{"formula": "K3SbCl7", "sg": "Cm, No. 8", "xc": "r2SCAN+rVV10", "effective electron mass in the b direction [m₀]": 10, "me* at 6° from a [m₀]": 15, "electron effective mass me* at 6° from the (001) normal [m₀]": 20}
{"formula": "Mg3MnO4", "sg": "I4/mmm, No. 139", "xc": "r2SCAN+U", "me* in the ab plane [m₀]": 0.35, "electron effective mass along [001] [m₀]": 0.36}
{"formula": "CuAl(SO4)2", "sg": "C2/m, No. 12", "xc": "r²SCAN", "electron effective mass at 4° from [101] [m₀]": 0.54, "effective electron mass in the b direction [m₀]": 0.71, "electron effective mass at 8° from [10−1] [m₀]": 0.76}
{"formula": "Mo2SeS3", "sg": "P-6m2", "xc": "r2SCAN+rVV10", "me* in the ab plane [m₀]": 0.45}
{"formula": "Ag2SiSe3", "sg": "Cc, No. 9", "xc": "r2SCAN+rVV10", "electron m* at 7° relative to the c axis [m₀]": 0.18, "effective electron mass in the b direction [m₀]": 0.23, "electron effective mass m* along a direction tilted 7° from the reciprocal axis a* [m₀]": 0.30}
{"formula": "Li2EuGeS4", "sg": "I-42m, No. 121", "xc": "r²SCAN", "me* in the ab plane [m₀]": 0.52, "electron effective mass along [001] [m₀]": 0.42}
{"formula": "K7O2IBr2", "sg": "I4/mmm, No. 139", "xc": "r2SCAN+rVV10", "me* in the ab plane [m₀]": 0.42, "electron effective mass along [001] [m₀]": 0.54}
{"formula": "Li3Y2ScTe6", "sg": "C2/m, No. 12", "xc": "r2SCAN+rVV10", "effective electron mass in the b direction [m₀]": 0.42, "me* at 7° from a [m₀]": 0.45, "electron effective mass me* at 7° from the (001) normal [m₀]": 0.61}
{"formula": "C17H16Cl2N2", "sg": "P-1", "xc": "r2SCAN+rVV10", "me* at 3° from a [m₀]": 3.2, "effective electron mass at 8° to the b* axis [m₀]": 13}
{"formula": "SrYAgSe3", "sg": "C2/m", "xc": "r2SCAN+rVV10", "effective electron mass in the b direction [m₀]": 0.32, "electron effective mass along [001] [m₀]": 0.33, "electron effective mass perpendicular to the bc plane [m₀]": 1.0}
{"formula": "Cs3AcV2S8", "sg": "P-3m1, No. 164", "xc": "r2SCAN+rVV10", "me* in the ab plane [m₀]": 1.4, "electron effective mass along [001] [m₀]": 3.5}